First-principles data

## HfTi4MoSi4 [P4/m]
r2SCAN meta-GGA results
cell volume (10 atoms): 153.6 Å³

## rock-salt VC [Fm-3m, no. 225]
SCAN results
cell volume: 71.42 Å³
number of atoms in the cell: 8

## K3Ce2DySe6 [C2/m, no. 12]
r2SCAN+rVV10 results
cell volume (24 atoms): 724.8 Å³
volume per atom: 30.20 Å³

## SnV3C2Ge2 [Pmm2, no. 25]
r2SCAN meta-GGA results
remark: doubtful
cell volume: 137.2 Å³
number of atoms in the cell: 8

## RaRu2B2 [I4/mmm]
r2SCAN meta-GGA results
cell volume: 187.8 Å³
number of atoms in the cell: 10

## HfTi3O8 [I-42m, no. 121]
DFT (PBEsol) results
cell volume: 240.5 Å³
number of atoms in the cell: 24

## ZnCo2Se4 [C2/m, no. 12]
r2SCAN meta-GGA results
cell volume: 253.0 Å³
number of formula units Z: 2

## ScAgSe2 [P-3m1, no. 164]
PET-OMAD-S (machine-learned potential) results
cell volume (Z = 1): 83.14 Å³

## Mo4AlGeC2 [P-6m2, no. 187]
HSE06 hybrid DFT results
cell volume (Z = 1): 104.6 Å³

## Li2ZnSiS4 [Pc, no. 7]
r2SCAN meta-GGA results
cell volume: 311.0 Å³
number of atoms in the cell: 16
volume per atom: 19.44 Å³

## Ca2ZrO4 [Pbam, no. 55]
HSE06 hybrid DFT results
cell volume: 185.2 Å³
number of formula units Z: 2

## Gd2S3-type Y2O3 [Pnma, no. 62]
CHGNet 0.3.0 (machine-learned potential) results
cell volume: 262.2 Å³
number of formula units Z: 4

## CaMgN [R-3m]
r2SCAN+rVV10 results
cell volume (hexagonal axes, 18 atoms): 308.7 Å³
volume per atom: 17.15 Å³

## SbAs3Se6 [Pm, no. 6]
r2SCAN+rVV10 results
cell volume: 499.4 Å³
number of formula units Z: 2
volume per atom: 24.97 Å³

## ScAlCO [R-3m]
SOGGA11 results
cell volume (hexagonal axes, 24 atoms): 284.1 Å³

## Tl3CuI4 [I-43m]
r2SCAN+rVV10 results
cell volume: 557.0 Å³
number of atoms in the cell: 16
volume per atom: 34.81 Å³

## IrSi2 [Fm-3m, no. 225]
sX-LDA results
cell volume: 176.3 Å³
number of formula units Z: 4

## Mn2VGa [Fm-3m, no. 225]
r2SCAN meta-GGA results
cell volume (Z = 4): 222.6 Å³

## HfTa2Pd9 [I4/mmm, no. 139]
r2SCAN meta-GGA results
cell volume (24 atoms): 369.8 Å³

## NiCu5Zn [Cm]
r2SCAN meta-GGA results
cell volume: 161.1 Å³
number of atoms in the cell: 14

## GeSi11 [C2, no. 5]
DFT (PBE) results
cell volume (Z = 2): 498.3 Å³

## Ba2Sb2Te5 [P21/c, no. 14]
r2SCAN meta-GGA results
cell volume (Z = 8): 2769 Å³
volume per atom: 38.46 Å³

## Hf6OsSb2 [P-62m]
r2SCAN meta-GGA results
cell volume: 190.1 Å³
number of formula units Z: 1

## TiAu2Al [Fm-3m, no. 225]
DFT (PBEsol) results
cell volume (Z = 4): 259.0 Å³
volume per atom: 16.19 Å³

## Cu2CdGeTe4 [I-42m, no. 121]
DFT-LDA results
cell volume (16 atoms): 435.8 Å³

## t-HfO2
SevenNet-l3i5+D3(BJ) (machine-learned potential) results
cell volume: 66.15 Å³
number of atoms in the cell: 6
volume per atom: 11.03 Å³

## CdBeTe2 [P-4m2, no. 115]
r2SCAN meta-GGA results
cell volume (4 atoms): 114.0 Å³

## LaCo3Al2 [P6/mmm, no. 191]
DFT (PBEsol) results
cell volume (Z = 1): 89.91 Å³

## tetragonal scheelite BiVO4 [I41/a]
r2SCAN meta-GGA results
cell volume (24 atoms): 304.8 Å³

## C18H15BrNO3P [P-1, no. 2]
r2SCAN+rVV10 results
cell volume: 846.3 Å³
number of formula units Z: 2

## ZnIn2SnP4 [I-42m, no. 121]
r2SCAN meta-GGA results
cell volume: 386.7 Å³
number of atoms in the cell: 16

## In3Ga2Al2Sb7 [R3m, no. 160]
PET-OMAD-S+D3(BJ) (machine-learned potential) results
cell volume (hexagonal axes): 1265 Å³
number of atoms in the cell: 42
volume per atom: 30.11 Å³